Simulation summary

## PbCdSn2Te4 [C2/m]
PBEsol results
volume of the conventional unit cell (16 atoms): 489.6 Å³

## nickel orthotellurate [R3]
r2SCAN+rVV10 results
volume of the conventional unit cell (hexagonal axes): 307.2 Å³
number of atoms in the cell: 30

## LiAlO2 [P41212]
revPBE results
volume of the conventional unit cell (16 atoms): 176.5 Å³

## InAl4As2P3 [R3m]
optB86b-vdW results
volume of the conventional unit cell (hexagonal axes): 680.4 Å³
number of formula units Z: 3
volume per atom: 22.68 Å³

## InGaTeS5 [P1]
PBEsol results
remark: doubtful: it relaxed to a cell whose proportions differ from the given one's by over 8%
volume of the conventional unit cell (8 atoms): 209.4 Å³

## HgCdGeSiP<sub>4</sub> [I-4]
r2SCAN+rVV10 results
volume of the conventional unit cell: 345.0 Å³
number of formula units Z: 2

## YZrCd2 [P4/mmm]
r²SCAN results
volume of the conventional unit cell (4 atoms): 94.59 Å³

## Ba2AgO2Cl [R-3m]
r2SCAN+rVV10 results
volume of the conventional unit cell (hexagonal axes): 1382 Å³
number of formula units Z: 9

## Mg4SSeTe2 [C2/m]
r²SCAN results
volume of the conventional unit cell: 360.1 Å³
number of formula units Z: 2
volume per atom: 22.51 Å³

## Mn2SeSO8 [Amm2, no. 38]
r²SCAN results
volume of the conventional unit cell (Z = 2): 301.6 Å³

## RbNaLi<sub>2</sub>Se<sub>2</sub> [P4mm]
r²SCAN results
volume of the conventional unit cell: 148.3 Å³
number of formula units Z: 1

## LaBiFe<sub>2</sub>O<sub>6</sub> [R3]
r2SCAN+U results
volume of the conventional unit cell (hexagonal axes): 369.0 Å³
number of atoms in the cell: 30

## K<sub>2</sub>PbBr<sub>4</sub> [C2/m]
PBEsol results
volume of the conventional unit cell: 490.2 Å³
number of formula units Z: 2

## NaLiBi<sub>2</sub>O<sub>6</sub> [R32]
PBEsol results
volume of the conventional unit cell (hexagonal axes): 381.3 Å³
number of atoms in the cell: 30
volume per atom: 12.71 Å³

## Mn2Ir3Ga [P4/mmm]
r²SCAN results
volume of the conventional unit cell: 83.58 Å³
number of atoms in the cell: 6

## CeB<sub>2</sub>C<sub>2</sub> [P4/mbm]
r²SCAN results
volume of the conventional unit cell: 110.0 Å³
number of formula units Z: 2

## MnCu4O2 [R-3]
r²SCAN results
volume of the conventional unit cell (hexagonal axes): 682.3 Å³
number of atoms in the cell: 63

## MnZnCl<sub>2</sub> [C2/m]
HSE06 results
remark: doubtful: it relaxed to a cell whose proportions differ from the given one's by over 8%
volume of the conventional unit cell: 243.0 Å³
number of formula units Z: 2

## BaSn3S4 [R3]
r2SCAN+rVV10 results
volume of the conventional unit cell (hexagonal axes, 24 atoms): 685.4 Å³
volume per atom: 28.56 Å³

## MoGeSi [I4mm]
PBE results
volume of the conventional unit cell: 86.89 Å³
number of formula units Z: 2

## Nb<sub>2</sub>OCl<sub>7</sub> [P-1]
r2SCAN+D4 results
volume of the conventional unit cell: 503.4 Å³
number of atoms in the cell: 20

## Na<sub>2</sub>CeYF<sub>8</sub> [I-4m2]
r2SCAN+U results
volume of the conventional unit cell: 332.9 Å³
number of formula units Z: 2

## Ruddlesden-Popper Sr<sub>3</sub>Fe<sub>2</sub>O<sub>6</sub> [I4/mmm]
r²SCAN results
volume of the conventional unit cell (22 atoms): 301.6 Å³

## Lu2N [P-3m1]
r2SCAN+rVV10 results
volume of the conventional unit cell (Z = 1): 56.17 Å³